Calculated properties

Ru5Ni2 (R-3m) by PET-OMat-S (machine-learned potential) => cell volume V (hexagonal axes) 275.5 Å³, number of atoms in the cell 21
Gd2GaAlO6 (R3) by PBEsol => volume of the unit cell (hexagonal axes, 30 atoms) 354.5 Å³, volume per atom 11.82 Å³
ScRu2P2 (I4/mmm) by PET-MAD-S 1.6 (machine-learned potential) => unit cell volume (10 atoms) 146.2 Å³
NbSnS2Se2 (P-3m1) by HSE06+D3(BJ) => cell volume (Z = 1) 125.1 Å³, volume per atom 20.85 Å³
YSc2Ir3 (P4/mmm) by r2SCAN => cell volume V 105.9 Å³, number of formula units Z 1
Ba2CaThH2O4 (P21/c) by r2SCAN => cell volume 358.4 Å³, number of atoms in the cell 20
GeNCl (Pmmn) by r2SCAN+D4 => unit-cell volume (Z = 2) 95.88 Å³
PtRuGeSi (Pm) by PBEsol => volume of the conventional unit cell 116.8 Å³, number of atoms in the cell 8
CrAgSe4 (P2/m) by HSE06 => volume of the conventional unit cell 136.0 Å³, number of atoms in the cell 6
Nb4CN (I-4m2) by r2SCAN+SOC => cell volume V (Z = 2) 168.4 Å³
Zr5Ta3Rh (Imm2) by PBEsol => conventional cell volume 346.5 Å³, number of atoms in the cell 18, volume per atom 19.25 Å³
BaMgPt2In (I-4m2) by PET-MAD-S 1.6 (machine-learned potential) => cell volume V 233.5 Å³, number of formula units Z 2
Al3GaSe6 (R3) by PBE => volume of the conventional unit cell (hexagonal axes, 30 atoms) 640.0 Å³, volume per atom 21.33 Å³
zinc blende indium monophosphide by PBE+D3(BJ) => unit-cell volume (Z = 4) 203.5 Å³, volume per atom 25.44 Å³
Li3MgMo2Pd18 (I4mm) by PBEsol => unit cell volume (Z = 2) 689.1 Å³
Cu3Sn (I4/mmm) by MACE-MPA-0 (machine-learned potential) => conventional cell volume 115.3 Å³, number of formula units Z 2
Y3Ru2Hg (P-3m1) by r2SCAN+rVV10 => cell volume V 126.2 Å³, number of atoms in the cell 6, volume per atom 21.03 Å³
TaCd (Cmme) by r2SCAN => cell volume (8 atoms) 153.4 Å³
ScBr2Cl (Pm) by PBEsol => unit cell volume (Z = 2) 249.0 Å³
Mg3ZnO4 (P4/mmm) by r2SCAN => conventional cell volume (8 atoms) 75.02 Å³
BaMg2Zn2 (Cmmm) by PBEsol => cell volume V (10 atoms) 251.8 Å³
AgTlSe2 (R-3m) by HSE06 => cell volume V (hexagonal axes, 12 atoms) 278.8 Å³
CsRbH2I4 (I422) by r2SCAN => cell volume 652.2 Å³, number of atoms in the cell 16
KZn2(BO3)Br2 (R32) by r2SCAN => unit cell volume (hexagonal axes) 606.1 Å³, number of formula units Z 3